First-principles data

crystal; space group; theory; result
Y8InSb3Te4; R-3m; r²SCAN+rVV10; "number of 5s electrons per antimony atom in filled states 1.5; centroid of the occupied Sb 5s PDOS (EF = 0) -9.86 eV; number of 5p electrons per antimony atom in filled states 3.9; centroid of the occupied Sb 5p PDOS (EF = 0) -2.92 eV; number of 5s electrons per tellurium atom in filled states 1.6; centroid of the occupied Te 5s PDOS (EF = 0) -12.56 eV"
RbKNaCl3; P21/m; r²SCAN+rVV10; "number of 4p electrons per rubidium atom in filled states 6.0; normalized first moment of the occupied Rb 4p projected density of states about the VBM -8.51 eV; number of 3p electrons per potassium atom in filled states 6.0; normalized first moment of the occupied K 3p projected density of states about the VBM -11.13 eV; number of 3p electrons per chlorine atom in filled states 5.8; normalized first moment of the occupied Cl 3p projected density of states about the VBM -0.81 eV"
calcium ruthenium oxide Ca2Ru7O18; P-1, no. 2; r²SCAN; "number of 4d electrons per ruthenium atom in filled states 5.7; normalized first moment of the occupied Ru 4d projected density of states about the VBM -4.14 eV; number of 2p electrons per oxygen atom in filled states 4.8; normalized first moment of the occupied O 2p projected density of states about the VBM -4.33 eV"
SrZn6Al4 intermetallic; P-6m2, no. 187; r²SCAN; "number of 3d electrons per zinc atom in filled states 10; centroid of the occupied Zn 3d PDOS (EF = 0) -7.84 eV; number of 3p electrons per aluminum atom in filled states 3.2; centroid of the occupied Al 3p PDOS (EF = 0) -3.42 eV"